PBEsol predicts that a Ni atom occupying a Rh lattice site (NiRh) (site 2 of 2) in Rh-In compound Rh3In (space group I4/mmm, no. 139) (3.7% Ni doping) has a density of electronic states g(E) within roughly 0.4 eV on either side of the Fermi level of 1.050 states/eV per atom.

r²SCAN predicts that Er1 N2 Pa1 Se1 (space group I4mm, no. 107) has a Pa-site V_zz of 51.4 ×10²¹ V/m², an EFG asymmetry parameter η at the Pa site of 0.00, a N-site V_zz of 1.17 ×10²¹ V/m², an EFG asymmetry parameter η at the N site of 0.60, a magnitude of the N quadrupole coupling constant of 0.580 MHz and a max. NQR freq. (N) of 0.522 MHz.

HSE06 predicts that the calcium manganese oxide Ca2MnO3 (space group Immm, no. 71) has a lowest zone-center optical phonon frequency (negative if imaginary) of 174.1 cm⁻¹.

HSE06 predicts that ordered In0.4Al0.6Sb (space group R3m, no. 160) has a calculated band gap of 1.23 eV.

rVV10 gives ε-indium monoselenide (+1.5% strain along [11-20], no Poisson relaxation) a lowest zone-center optical phonon frequency (negative if imaginary) of 17.70 cm⁻¹.

r²SCAN predicts that the Sc-Mn-Zn compound Sc2MnZn3 (space group P63/mmc, no. 194) has a Sc 3d orbital occupancy per atom of 2.1, an E_F-referenced center of mass of the occupied Sc 3d partial DOS of -1.42 eV, a Mn 3d orbital occupancy per atom of 5.7, an E_F-referenced center of mass of the occupied Mn 3d partial DOS of -2.91 eV, a Zn 3d orbital occupancy per atom of 9.9 and an E_F-referenced center of mass of the occupied Zn 3d partial DOS of -7.31 eV.

r²SCAN predicts that LaFe (space group Cmcm) (on the lattice of LaPd) has a density of electronic states g(E) within roughly 0.2 eV on either side of the Fermi level of 1.161 states/eV per atom, an average v_F of 2.750 10⁵ m/s, a degree of spin polarisation around E_F of -24.06 % and a maximum atom-resolved spin moment of 2.777 Bohr magnetons.

r²SCAN+rVV10 gives PrCd(100) grown on CdCl2(0001) (remark: this method failed a lab check: work of separation) a work of interfacial separation of 1.60 J/m2.

PBEsol+DMFT predicts that the Rh-Co compound RhCo5 (space group P-62m, no. 189) has a maximum PM-phase persistent d-shell moment of 0.796 Bohr magnetons, a maximum short-time (τ = 0) d-shell moment of 1.648 Bohr magnetons and a mass enhancement factor of 2.107.

HSE06 predicts that the (010) surface plane of indium gallium arsenide InGa2As3 (space group Cc, no. 9) (InGaAs termination above As, from the bulk band edges) has a surface EA of 4.21 eV.

r²SCAN gives BaSnF6 (space group R-3) a shear modulus of elasticity of 26 GPa and a modulus of elasticity in tension of 66 GPa.

r²SCAN + spin-orbit coupling predicts that As1 Au1 Se1 (space group Pca21, no. 29) (remark: The undoped crystal's own electrons and holes change the coefficient by 10 μV/K or more up to 10¹⁹ per cm³ at 600 K and up to 10¹⁹ at 900 K, and the second set's often at heavier doping and lower temperature too. Those values, of which some even have their sign reversed, hang on the gap, and on giving electrons and holes the same relaxation time. r2SCAN usually makes a gap too narrow. HSE06 gives these bands a gap of 0.71 eV) has a thermopower S (undoped, a direction, 300 K) of 145 μV/K, a thermopower S (undoped, a direction, 600 K) of 149 μV/K, a thermopower S (undoped, a direction, 900 K) of 158 μV/K, an undoped b-axis Seebeck coefficient at room temperature of -110 μV/K, an undoped b-axis Seebeck coefficient at 600 K of -121 μV/K and an undoped b-axis Seebeck coefficient at 900 K of -143 μV/K.

r²SCAN predicts that the Ba-Ni-Al compound BaNiAl4 (space group Pmma, no. 51) has an optical dielectric constant (real part, 633 nm) of 3.4 and an imaginary part of the dielectric function at 633 nm of 21.

PBEsol predicts that CsMoSO6 (space group P312) (remark: doubtful) has a cell volume per atom of 15.6 Å³/atom.

HSE06 gives the Sb vacancy (VSb) in zinc-blende gallium antimonide (space group F-43m, no. 216) (remark: v_Sb(-1) can rearrange into a lower defect; v_Sb can rearrange into a lower defect) a magnetic moment (q = -1) of 0 Bohr magnetons.

PET-OMat-S (machine-learned potential) gives B1 Ga2 In1 Sb4 (space group R3m, no. 160) (remark: without LO-TO splitting) an ω_max(Γ) of 516 cm⁻¹.

r²SCAN+rVV10 with HSE06 band edges gives a film of Ag(111) on TiO2(100) [P42/mnm] (remark: this method failed a lab check: a barrier's change between two metals on one substrate) an electron injection barrier of 0.465 eV and a hole injection barrier of 2.91 eV. In experiments on Ag on TiO2, the Schottky barrier for electrons is 0.9 eV (approximate, after annealing in air at 250 C for 1 h, I-V).

r²SCAN predicts that the Fe-Rh-Ir compound Fe3Rh2Ir4 (space group C2/m, no. 12) has a minimum Fe–Fe interatomic distance of 2.61 Å, a d_NN(Fe–Ir) of 2.62 Å, a minimum Ir–Ir interatomic distance of 2.63 Å and a d_NN(Fe–Rh) of 2.64 Å.

r²SCAN predicts that the iridium phosphide IrP4 (space group P21/c, no. 14) has a bare intraband plasma frequency ħω_p of 3.62 eV, a lowest principal unscreened plasma frequency of 1.49 eV, an opaque-surface solar absorptance α_sol of 60 %, a luminous transmittance of a 10 nm thick film of 48 %, a width of the hyperbolic frequency range of 0.10 eV and an average imaginary part of the interband relative permittivity (800–2500 nm) of 11.

r²SCAN predicts that V2MoCr8 (space group C2/m) has a d(log moment)/d(log volume) of 2.26 and a bulk modulus under hydrostatic loading of 119 GPa.

r²SCAN+rVV10 with HSE06 band edges predicts that the vanadium vacancy (Vac_{V}) in alphaII-vanadium oxyphosphate (remark: further charges may be stable) has a donor level (+/0) above E_v of 0.87 eV, a donor level (+/0) below E_c of 2.23 eV, an acceptor level (0/-) above E_v of 1.47 eV, an acceptor level (0/-) below E_c of 1.63 eV, a transition level (-/5-) above E_v of 2.69 eV and a transition level (-/5-) below E_c of 0.42 eV.

r²SCAN+SOC gives the tantalum niobium hafnium nitride Ta2NbHfN4 (space group Pmm2, no. 25) a cell volume per atom of 11.0 Å³/atom.

HSE06 + spin-orbit coupling predicts that hole-type charge carriers in ordered Cd0.75Zn0.25O (space group Pmn21, no. 31) has a thermopower at 600 K for a doping level of 1e+18 cm⁻³ of 722 μV/K, a thermopower at 600 K for a doping level of 1e+19 cm⁻³ of 524 μV/K, a thermopower at 600 K for a doping level of 1e+20 cm⁻³ of 329 μV/K and a thermopower at 600 K for a doping level of 1e+21 cm⁻³ of 155 μV/K.

PBEsol predicts that H2 Sr2 Te1 (space group C2/m, no. 12) (remark: doubtful: it relaxed to a cell whose proportions differ from the given one's by over 8%) has an average electron effective mass of 0.37 m0.

PBEsol gives Li3 Nb1 S2 Se2 (space group Cmm2, no. 35) (-1.6% isotropic strain within the (100) plane) (remark: doubtful) a reciprocal of the direction-averaged inverse hole effective mass of 1.749 m0.

r²SCAN gives non-crystalline Fe56Ni27B17 (remark: a learned potential made the glass; this method failed its lab check) a phonon thermal conductivity at room temperature of 0.95 W/(m·K).

r²SCAN with HSE06 band edges predicts that NiSb2 on Si(111) (remark: this method failed its lab check) has an electron injection barrier of 0.54 eV and a hole injection barrier of 0.58 eV.

r²SCAN+U predicts that Ba1 Co3 O14 P4 (space group P21/c, no. 14) (T = 300 K) has a lattice thermal conductivity along the a axis within a single 100 nm grain of 2.0 W/(m·K), a κ_L along b in a single 100 nm grain of 1.6 W/(m·K) and a κ_L along c in a single 100 nm grain of 2.0 W/(m·K).

PBEsol predicts that SrZnInGa2 (space group Imm2) has a lowest zone-center optical phonon frequency (negative if imaginary) of 68.04 cm⁻¹, a λ of 0.379 and an electronic mean free path at room temperature of 10.92 nm.

r²SCAN gives the Mg-Pt compound MgPt4 (space group I4/m, no. 87) an interband part of Im ε(ω) at a photon energy of 0.5 eV of 76, an interband part of Im ε(ω) at a photon energy of 0.75 eV of 57, an interband part of Im ε(ω) at a photon energy of 1 eV of 42, an interband part of Im ε(ω) at a photon energy of 1.25 eV of 42, an interband part of Im ε(ω) at a photon energy of 1.5 eV of 43 and an interband part of Im ε(ω) at a photon energy of 2 eV of 34.

TASK gives Br5 Cl1 Cs2 Pb1 (space group I4mm, no. 107) (remark: doubtful) a reciprocal of the direction-averaged inverse hole effective mass of 1.602 m0.

r²SCAN+rVV10 with HSE06 band edges predicts that W(110) on an orthorhombic perovskite-structured LaScO3(001) substrate has an electron injection barrier of 1.77 eV.